rhombohedral TaLi3SSe3 (space group R3m) | r²SCAN | lowest optical phonon at the zone centre (negative if imaginary): 56.25 cm⁻¹ | mean electronic relative permittivity: 3.148 | long-wavelength refractive index (mean over directions): 1.774 | birefringence (extraordinary less ordinary index): -0.029
monoclinic TiSrF5 (space group C2/c), at a pressure of 1.5 GPa | GGA-PBEsol | lowest optical phonon at the zone centre (negative if imaginary): 23.85 cm⁻¹
cubic Cu4CoZr (space group F-43m) | MACE-MPA-0 (machine-learned potential) | lowest optical phonon at the zone centre (negative if imaginary): 80.34 cm⁻¹
tetragonal NbTlNa2O4 (space group I-42m), -3% biaxial strain parallel to (001) | r²SCAN | lowest optical phonon at the zone centre (negative if imaginary): 42.16 cm⁻¹ | mean electronic relative permittivity: 3.609 | long-wavelength refractive index (mean over directions): 1.900 | birefringence (extraordinary less ordinary index): -0.087
monoclinic Zn4Ag2Au4SrBa (space group C2/m), at a pressure of 3 GPa | GGA-PBEsol | lowest optical phonon at the zone centre (negative if imaginary): 35.07 cm⁻¹
monoclinic Hg2Cd2SeS2Te (space group Pm), uniaxially strained by +2% along [010], zero transverse strain | Stillinger-Weber (force field) | lowest optical phonon at the zone centre (negative if imaginary): 51.83 cm⁻¹
tetragonal CdLi2SiSe4 (space group I-4) | r²SCAN | lowest optical phonon at the zone centre (negative if imaginary): 59.14 cm⁻¹ | mean electronic relative permittivity: 4.974 | long-wavelength refractive index (mean over directions): 2.230 | birefringence (extraordinary less ordinary index): 0.072
hexagonal gallium monosulfide | SevenNet-0+D3(BJ) (machine-learned potential) | lowest optical phonon at the zone centre (negative if imaginary): 26.16 cm⁻¹
rhombohedral Cd8S6SeTe (space group R3m), uniaxially strained by +2% along [0001], zero transverse strain | r²SCAN | lowest optical phonon at the zone centre (negative if imaginary): 17.73 cm⁻¹
orthorhombic IrPd4RuSi3 (space group Amm2) | r²SCAN | lowest optical phonon at the zone centre (negative if imaginary): 65.85 cm⁻¹
tetragonal Ni2RhTi3 (space group P4/mmm) | GGA-PBEsol | lowest optical phonon at the zone centre (negative if imaginary): 71.91 cm⁻¹
tetragonal SnZr2 (space group I4/mcm) | HISS | lowest optical phonon at the zone centre (negative if imaginary): 63.74 cm⁻¹
tetragonal ZnPd6Mo (space group P4/mmm) | HSE | lowest optical phonon at the zone centre (negative if imaginary): 102.8 cm⁻¹
monoclinic Tl2RbKO2 (space group Cm) | r²SCAN | lowest optical phonon at the zone centre (negative if imaginary): 51.18 cm⁻¹ | mean electronic relative permittivity: 4.541 | long-wavelength refractive index (mean over directions): 2.131
RuAuSn4 (space group P4/mmm) | PET-OMat-S (machine-learned potential) | lowest optical phonon at the zone centre (negative if imaginary): 43.05 cm⁻¹
rhombohedral BiFeLa3 (space group R3m), +2% biaxial strain parallel to (0001) | HSE | lowest optical phonon at the zone centre (negative if imaginary): -93.49 cm⁻¹
tetragonal SnZn2AuBa (space group I4mm) | PET-MAD-S 1.6 (machine-learned potential) | lowest optical phonon at the zone centre (negative if imaginary): 48.06 cm⁻¹
AlInGa2S4Se2 (space group P1), +2.4% uniaxial strain along [010], other dimensions held | MACE-MPA-0 (machine-learned potential) | lowest optical phonon at the zone centre (negative if imaginary): 34.58 cm⁻¹
ilmenite-type ZnTiO3 (space group R-3), +2.25% uniaxial strain along [0001] | GGA-PBEsol | lowest optical phonon at the zone centre (negative if imaginary): 128.7 cm⁻¹ | mean electronic relative permittivity: 5.862 | long-wavelength refractive index (mean over directions): 2.421 | birefringence (extraordinary less ordinary index): -0.212
hexagonal Hf3Si5 (space group P-62m) | MACE-MPA-0 (machine-learned potential) | lowest optical phonon at the zone centre (negative if imaginary): 88.78 cm⁻¹
rhombohedral Ga2InB2Sb5 (space group R3m) | r²SCAN | lowest optical phonon at the zone centre (negative if imaginary): 31.49 cm⁻¹
rhombohedral Al6GaAs5Sb2 (space group R3m) | r²SCAN | lowest optical phonon at the zone centre (negative if imaginary): 36.67 cm⁻¹ | mean lattice thermal conductivity at 300 K: 31.99 W/(m K) | lattice thermal conductivity across the c axis at 300 K: 38.62 W/(m K) | lattice thermal conductivity along the c axis at 300 K: 18.72 W/(m K) | mean lattice thermal conductivity at 300 K with a single isotope of each element: 32.47 W/(m K)
orthorhombic Cu2LiKBr4 (space group I222), uniaxially strained by +1% along [010], zero transverse strain | GGA-PBEsol | lowest optical phonon at the zone centre (negative if imaginary): 28.45 cm⁻¹
tetragonal PdHf8 (space group I4/mmm) | MACE-MPA-0 (machine-learned potential) | lowest optical phonon at the zone centre (negative if imaginary): 21.59 cm⁻¹
trigonal Al2Mg2S2Se3 (space group P-3m1) | rVV10 | lowest optical phonon at the zone centre (negative if imaginary): 38.28 cm⁻¹
tetragonal Al3Rh2Ti (space group P4/mmm), +1.5% biaxial strain in (001), no Poisson relaxation | PET-OMat-S (machine-learned potential) | lowest optical phonon at the zone centre (negative if imaginary): 101.9 cm⁻¹
monoclinic V2MgTe4 (space group C2/m) | SevenNet-l3i5 (machine-learned potential) | lowest optical phonon at the zone centre (negative if imaginary): 66.80 cm⁻¹
orthorhombic IrTa (space group Cmmm) | MACE-MPA-0 (machine-learned potential) | lowest optical phonon at the zone centre (negative if imaginary): -56.07 cm⁻¹
tetragonal ScBaGeF (space group P4/nmm), +2% biaxial strain parallel to (110) | r²SCAN+D3(BJ) | lowest optical phonon at the zone centre (negative if imaginary): 46.97 cm⁻¹
cubic PbOsTaLi (space group F-43m) | GGA-PBEsol | lowest optical phonon at the zone centre (negative if imaginary): 132.8 cm⁻¹ | mean electronic relative permittivity: 23.54 | mean lattice thermal conductivity at 300 K: 7.422 W/(m K) | mean lattice thermal conductivity at 300 K with a single isotope of each element: 7.447 W/(m K) | long-wavelength refractive index (mean over directions): 4.852 | birefringence (extraordinary less ordinary index): 0.000
rhombohedral caesium hexafluoroosmate(V) (CsOsF6) (space group R-3) | GGA-PBEsol | lowest optical phonon at the zone centre (negative if imaginary): 41.06 cm⁻¹
tetragonal CdCaGe (space group P4/nmm), constrained to the CaMgGe lattice | GGA-PBEsol | lowest optical phonon at the zone centre (negative if imaginary): 84.24 cm⁻¹